DFT results

Within r2SCAN, Ca3Cu8Ga3 (C2/m) is found to have a Ca 3d projected DOS at the Fermi level (states/eV per Ca atom) of 0.42, a Cu 3d projected DOS at the Fermi level (states/eV per Cu atom) of 0.10, a Ga 4s projected DOS at the Fermi level (states/eV per Ga atom) of 0.055 and a Ga 4p projected DOS at the Fermi level (states/eV per Ga atom) of 0.66. Within r2SCAN+rVV10, C7H6AgF3N2O2 (P-1) is found to have an elastic stiffness constant C45 of 0.2 GPa, an elastic stiffness constant C46 of 0.0 GPa and an elastic stiffness constant C56 of 3.0 GPa. Within r2SCAN+U, CeMo2O8Tl (P-3m1) is found to have a magnetic moment at the Ce site of 0.95 Bohr magnetons. Within r2SCAN+SOC, F6LiPbRb2 (R-3m) is found to have a hole-band spin splitting of 0.00 meV, a VB spin-splitting coefficient α of 0.00 eV Å, a spin splitting of the conduction band of 0.00 meV and a spin-splitting parameter α of the conduction band of 0.00 eV Å. Ag2AlEu2 (Immm) was studied in r2SCAN, where its net spin moment equals 2.9 μB/atom. A sheet of Hf5SSe8Te (Cm) (1 layer) was studied in rVV10, where its conduction band minimum below the vacuum level equals 5.0 eV. CCo2RhSc (P4/mmm) was studied in r2SCAN, where its d_NN(Co–C) equals 1.91 Å, its d_NN(Rh–C) equals 2.06 Å and its d_NN(Sc–Rh) equals 2.70 Å. Within LDA, Al2CS (P-4m2) (at p = 3 GPa) is found to have a theoretical E_g^dir of 1.361 eV. AsPt8Y2 (Amm2) was studied in r2SCAN, where its reflectivity (450 nm) equals 56 %, its reflectivity (550 nm) equals 58 %, its reflectivity (633 nm) equals 61 % and its reflectivity (650 nm) equals 62 %. Within r2SCAN+rVV10, Ba2P2S6 (P21/c) is found to have a m_e* (DOS) of 4.0 m_0, a N_c at 300 K of 2e+20 cm^-3, a spacing of the two lowest CBs of 0.00 eV, an effective mass of a hole (m*_h) of 2.3 m_0, a valence-band density-of-states effective mass of 3.4 m_0 and a N_V (300 K) of 1.6e+20 cm^-3. a-Ta17.8Ba6.2Ge4.9Si3.6O67.6 was studied in r2SCAN with HSE06's shift (remark: a learned potential made the glass), where its theoretical Tauc gap energy E_T equals 5.060 eV and its refractive index at a wavelength of 633 nm equals 1.882. Within r2SCAN+rVV10, Mg2P2Se6 (C2/m) (temp. 600 K) is found to have a median v_g of heat-carrying phonons along the direction of lowest κ of 1.6 km s⁻¹ and a median lifetime of heat-carrying phonons along the direction of lowest thermal conductivity of 26 ps. Se3Sr (Aea2) was studied in r2SCAN+rVV10, where its formation energy per atom equals -1.1 eV per atom. Within r2SCAN+rVV10, CPY4 (C2/c) is found to have a bulk elastic modulus of 61 GPa. Within r2SCAN, HfNa2O3 (C2/m) is found to have a ρ of 6.17 g/cm3, an E_hull (compound itself excluded from the hull) of -100 meV/atom and a crystal binding energy relative to isolated atoms of 5.69 eV per atom. Within HSE06, AlMn (Pm-3m) (uniaxial [111] strain of +1.5%) is found to have an electronic DOS in a window of about ±0.2 eV centered on the Fermi energy of 0.316 states/eV per atom, a spin polarisation in the vicinity of the Fermi level of -34.82 % and a maximum site-projected spin moment of 3.466 Bohr magnetons. Measurements on unstrained AlMn (τ, P4/mmm) find an ordered moment of 1.94 μB (for Mn). Within PBEsol, K4OBrI (I4mm) is found to have an elastic tensor component C33 of 31.03 GPa, an elastic tensor component C44 of 4.60 GPa, a polycrystalline Poisson's ratio ν (Hill average) of 0.282, an aggregate compressional wave velocity V_P of 3.086 km s⁻¹, a transverse wave speed c_T in a polycrystalline solid of 1.700 km s⁻¹ and a Debye characteristic temperature from elastic data of 177.1 K. MgRh4Zn2Zr (P4/mmm) was studied in r2SCAN, where its number of electrons in occupied 4d states per Zr atom equals 3.0, its Zr 4d-band center vs. E_F (occupied states) equals -2.88 eV, its number of electrons in occupied 4d states per Rh atom equals 8.6, its Rh 4d-band center vs. E_F (occupied states) equals -2.18 eV, its number of electrons in occupied 3d states per Zn atom equals 10 and its Zn 3d-band center vs. E_F (occupied states) equals -6.76 eV. Within PET-OMat-S+D3(BJ) (machine-learned potential), Cl4Cu2Zn (P-42m) is found to have a V/N of 21 Å³ per atom. Within r2SCAN, Ba2Pt6GaSb (C2/m) is found to have a principal EFG component V_zz at the Ba site of 3.24 ×10²¹ V/m², a η of the EFG at Ba of 0.40, an absolute value of the nuclear quadrupole coupling constant of barium of 18.5 MHz, a highest Ba NQR frequency of 9.48 MHz, a principal EFG component V_zz at the Ga site of -10.7 ×10²¹ V/m² and a η of the EFG at Ga of 0.06. Within r2SCAN+rVV10, the (101) surface of CsReO4 (Pbcn) (remark: perhaps lowered by a distortion) is found to have an E_surf of 0.2 J m-2. CaGe3La (Fmmm) was studied in r2SCAN, where its ρ equals 5.08 g/cm3, its E_hull (compound itself excluded from the hull) equals 18 meV/atom, its crystal binding energy relative to isolated atoms equals 4.28 eV per atom and its electronic density of states at the Fermi level N(E_F) equals 0.16 per eV per atom. Within r2SCAN, AmBa2O6Ti (Fm-3m) is found to have a magnitude of the spin contribution to the americium magnetic moment in the presence of SOC of 4.32 Bohr magnetons. Ba2O6PtZr (Fm-3m) was studied in PET-OMat-S (machine-learned potential), where its G_H equals 84.51 GPa, its E_VRH equals 215.1 GPa, its elastic tensor component C11 equals 296.4 GPa, its elastic tensor component C12 equals 87.92 GPa, its elastic tensor component C44 equals 73.42 GPa and its polycrystalline Poisson's ratio ν (Hill average) equals 0.272. NiTi4(PO4)6 (R-3) was studied in r2SCAN+U, where its root-mean-square displacement of Ni along one axis at 0 K equals 0.043 Å, its root-mean-square displacement of Ti along one axis at 0 K equals 0.038 Å, its root-mean-square displacement of P along one axis at 0 K equals 0.039 Å and its root-mean-square displacement of O along one axis at 0 K equals 0.059 Å. Within r2SCAN, A15 Mo3Al (Pm-3n) is found to have a vibrational free energy at 50 K of 43 meV/atom, a vibrational free energy at 100 K of 41 meV/atom, a vibrational free energy at 200 K of 30 meV/atom, a vibrational free energy at 298 K of 8 meV/atom, a vibrational free energy at 600 K of -98 meV/atom and a vibrational free energy at 1000 K of -299 meV/atom. DyIr3B2 (P6/mmm) was studied in r2SCAN+SOC (remark: The undoped crystal's own electrons and holes change the coefficient by 10 μV/K or more up to 10²¹ per cm³ at 300 K, up to 10²¹ at 600 K and up to 10²¹ at 900 K, and the second set's often at heavier doping and lower temperature too. Those values, of which some even have their sign reversed, hang on the overlap, and on giving electrons and holes the same relaxation time. r2SCAN can close a real gap. In the DFT code and without spin-orbit coupling, HSE06 gives these bands no gap), where its Seebeck coefficient along a at zero doping and T = 300 K equals -2 uV/K, its Seebeck coefficient along a at zero doping and T = 600 K equals -7 uV/K, its Seebeck coefficient along a at zero doping and T = 900 K equals -15 uV/K, its Seebeck coefficient S_c of the undoped material at 300 K equals -16 uV/K, its Seebeck coefficient S_c of the undoped material at 600 K equals -28 uV/K and its Seebeck coefficient S_c of the undoped material at 900 K equals -35 uV/K. Within r2SCAN+rVV10, KNaS2Sn (C2/m) is found to have an absolute value of the nuclear quadrupole coupling constant of sodium of 0.533 MHz, a highest Na NQR frequency of 0.275 MHz, a principal EFG component V_zz at the Sn site of -23.9 ×10²¹ V/m² and a η of the EFG at Sn of 0.28. AgAs3Ca2Pd4 (P-4m2) was studied in r2SCAN, where its hyperbolic bandwidth equals 0.00 eV and its absorptive part ε_2 of the interband dielectric function averaged from 800 to 2500 nm equals 26. Within r2SCAN, Co2GaGe (P4/mmm) is found to have a reflectance dip wavelength of 740 nm and a reflectivity at the bottom of the spectral dip of 44 %. Within r2SCAN, a neutral Y vacancy in Y5TiN6 (C2/m) (site 4g at 0 0.34 0, Y-rich) is found to have a formation energy before geometry optimization of 6.58 eV and a change in total magnetic moment of 0.0 Bohr magnetons. CuSn2Sb3 (Cc) was studied in r2SCAN, where its net spin moment equals 0.0 μB/atom.